DFT results

rhombohedral bismuth(III) telluride (R-3m, No. 166) was studied in r²SCAN+rVV10, where its centre of gravity of the occupied Te 5p states with respect to the top of the valence band equals -2.27 eV.

Within r²SCAN+rVV10, In2CaTe4 (Cccm, No. 66) is found to have a centre of gravity of the occupied Te 5p states with respect to the top of the valence band of -1.97 eV.